- Pd4In3Sn3 in P-1: r2SCAN+D3(BJ) (remark: doubtful: it includes the strain energy of another functional's geometry) relative energy vs. P2/c ordering 1.092 meV atom⁻¹